First-principles data

At the r²SCAN+rVV10 level, Na2TeCl5 (Cmcm) shows a 5s orbital population per Te atom (occupied states) of 1.7, an occupied Te 5s band center relative to the Fermi level of -11.27 eV, a 5p orbital population per Te atom (occupied states) of 2.9, a 3p orbital population per Cl atom (occupied states) of 5.5 and an occupied Cl 3p band center relative to the Fermi level of -4.14 eV.
According to r²SCAN+rVV10, K3LaY2Se6 (C2/m, No. 12) has a 3p orbital population per K atom (occupied states) of 6.0, a K 3p-band center vs. VBM (occupied states) of -12.99 eV, a 5d orbital population per La atom (occupied states) of 1.8, a 4f orbital population per La atom (occupied states) of 0.2, a La 4f-band center vs. VBM (occupied states) of -0.81 eV and a 4d orbital population per Y atom (occupied states) of 1.7.
According to DFT-r2SCAN, Ba2Mg3In5 (P-4m2, No. 115) has a 5p orbital population per Ba atom (occupied states) of 6.0, an occupied Ba 5p band center relative to the Fermi level of -13.84 eV, a 5s orbital population per In atom (occupied states) of 1.3, an occupied In 5s band center relative to the Fermi level of -5.55 eV, a 5p orbital population per In atom (occupied states) of 2.9 and an occupied In 5p band center relative to the Fermi level of -1.90 eV.
According to DFT-r2SCAN, Mn3Ru (Immm, No. 71) has a 3d orbital population per Mn atom (occupied states) of 5.6, an occupied Mn 3d band center relative to the Fermi level of -3.27 eV, a 4d orbital population per Ru atom (occupied states) of 7.6 and an occupied Ru 4d band center relative to the Fermi level of -2.44 eV.